Computed values

Cr<sub>3</sub>C<sub>2</sub> (trichromium dicarbide) in No. 63, chromium-site iron (Fe<sub>Cr</sub>) (site 2 of 2), 1 in every 18 substituted | LDA | DOS near E<sub>F</sub> (about ±0.4 eV) 0.807 states/eV per atom
beta-strontium carbodiimide | HSE06 | calculated electronic band gap 4.38 eV
rock-salt VC in Fm-3m, +3.38% shear strain between [110] and [001] | GFN1-xTB (tight binding) | softest optical mode frequency at q = 0 (negative if unstable) 421.8 cm⁻¹
Sr4MnTi3O12 in Im-3m | r²SCAN+U | first-neighbor distance r(Mn–O) 1.91 Å | first-neighbor distance r(Ti–O) 1.94 Å | first-neighbor distance r(Sr–O) 2.74 Å